DFT results

compound  symmetry  functional  result
Ru$_{3}$LaSi$_{2}$  No. 191  DFT (r2SCAN)  unit cell volume (Z = 1) 100.0 Å³
Y7Ni2TeSe  Imm2  r2SCAN+rVV10  unit cell volume 556.8 Å³; number of formula units Z 2
PdIr  No. 187  hybrid DFT (HSE06)  unit cell volume 28.65 Å³; number of formula units Z 1
Mn$_{4}$KAsS$_{3}$  No. 107  DFT (r2SCAN)  unit cell volume 394.7 Å³; number of formula units Z 2
CuZn$_{2}$CoMg$_{2}$  No. 12  HISS  unit cell volume 175.4 Å³; number of atoms in the cell 12
ZnPd$_{9}$Mn$_{2}$  No. 123  DFT (r2SCAN)  unit cell volume (12 atoms) 176.9 Å³; volume per atom 14.74 Å³
SnZrSSe$_{3}$  No. 8  PET-OMat-S+D3(BJ) (machine-learned potential)  unit cell volume 294.3 Å³; number of atoms in the cell 12
Mo5RuCuAl  Pmm2  HISS  unit cell volume 114.4 Å³; number of formula units Z 1; volume per atom 14.29 Å³
CdAl3Sb5  P21  r2SCAN+rVV10  unit cell volume 2248 Å³; number of formula units Z 8
Al$_{6}$Be$_{4}$O$_{12}$S  No. 217  DFT (r2SCAN)  unit cell volume (Z = 2) 508.3 Å³
chalcopyrite-type zinc tin antimonide  -  hybrid DFT (HSE06)  unit cell volume (Z = 4) 507.4 Å³; volume per atom 31.71 Å³
ordered Ta$_{0.4}$Nb$_{0.6}$  No. 12  DFT (r2SCAN)  unit cell volume 360.6 Å³; number of atoms in the cell 20
ZnGe$_{2}$O$_{5}$  No. 2  DFT (r2SCAN)  unit cell volume 167.0 Å³; number of atoms in the cell 16
In4S5Se  C2  DFT (r2SCAN)  unit cell volume (20 atoms) 457.4 Å³
MgSn$_{2}$PbTe$_{4}$  No. 25  PET-OMAD-S (machine-learned potential)  unit cell volume 244.1 Å³; number of atoms in the cell 8
ThLa  No. 123  DFT (r2SCAN)  unit cell volume (2 atoms) 67.58 Å³